Calculations on Tl2ZrW3O12 (space group C2) with DFT-r2SCAN yield a mean Bader basin volume (Tl) of 34.7 Å³, a mean Bader basin volume (Zr) of 10.0 Å³, a mean Bader basin volume (W) of 9.0 Å³ and a mean Bader basin volume (O) of 15.0 Å³.
Calculations on N2 Pb1 Th2 (space group I4/mmm) with DFT-r2SCAN yield a wavelength (dip in reflectance) of 640 nm and a reflectance (dip in reflectance) of 16 %.
With DFT-r2SCAN, we obtain for Lu1 O12 Y7 (space group I2$_{1}$2$_{1}$2$_{1}$) a powder d of 0.12 pm/V, a largest d with pump and harmonic polarised alike of 0.16 pm/V and a Miller ratio of 0.006 pm/V.
With DFT-PBEsol, we obtain for half-Heusler LiAlSi a shear modulus (Hill average) of 53.52 GPa, a Young's modulus (Hill average) of 126.3 GPa, an elastic constant C11 of 127.7 GPa, an elastic constant C12 of 34.78 GPa, an elastic constant C44 of 58.82 GPa and a highest zone-centre vibration of the computed cell of 408.1 cm⁻¹.
Calculations on C4 O2 Se4 (space group P2$_{1}$/c) (P = 6 GPa) with DD-RSH-CAM+SOC yield a calculated band gap of 3.56 eV.
With r2SCAN with HSE06 band edges, we obtain for Ge vacancy in BeGeP2 (space group I-42d) (remark: further charges may be stable) a zero phonon line (electron capture at charge +1) of 1.21 eV, a relaxation energy (electron capture at charge +1) of 0.42 eV, a mean phonon energy (electron capture at charge +1) of 29 meV, a lower bound on the Huang Rhys factor (electron capture at charge +1) of 14.6, a classical barrier to nonradiative capture (electron capture at charge +1) of 0.38 eV and an emission peak if radiative (electron capture at charge +1) of 0.79 eV.
With HSE06 with spin–orbit coupling, we obtain for hole-type charge carriers in O4 Tl2 W1 (space group P$\bar{3}$m1) a Seebeck coefficient at 300 K (doping 1e+18 per cm³) of 696 μV/K, a Seebeck coefficient at 300 K (doping 1e+19 per cm³) of 497 μV/K, a Seebeck coefficient at 300 K (doping 1e+20 per cm³) of 299 μV/K and a Seebeck coefficient at 300 K (doping 1e+21 per cm³) of 106 μV/K.
Calculations on Ca1 Mg1 Se2 (space group R$\bar{3}$m) with PET-OMat-S+D3(BJ) (machine-learned potential) yield a lowest optical phonon at the zone centre (negative if imaginary) of 118.9 cm⁻¹, a mean lattice thermal conductivity at 300 K of 7.640 W/(m K), a lattice thermal conductivity across the c axis at 300 K of 7.147 W/(m K), a lattice thermal conductivity along the c axis at 300 K of 8.624 W/(m K) and a mean lattice thermal conductivity at 300 K with a single isotope of each element of 7.979 W/(m K).
With DFT-r2SCAN, we obtain for pyrochlore La$_{2}$Hf$_{2}$O$_{7}$ a gap slope with pressure of 17.1 meV/GPa, a calculated gap slope with log volume of -3.00 eV, a calculated least direct gap slope with log volume of -3.72 eV and a hydrostatic bulk modulus of 176 GPa.
Calculations on Co1 Fe2 Ti1 (space group F$\bar{4}$3m) with DFT-r2SCAN yield an interband ε2 (3 eV) of 19 and an interband ε2 (5 eV) of 7.2.
With DFT-r2SCAN, we obtain for Au1 Cu6 Pt1 (space group P4/mmm) a bulk modulus of 176 GPa.
With DFT-r2SCAN, we obtain for CeCr2Si2C (space group P4/mmm) a nearest neighbours (Cr–C) of 1.99 Å, a nearest neighbours (Si–Si) of 2.38 Å and a nearest neighbours (Ce–C) of 2.70 Å.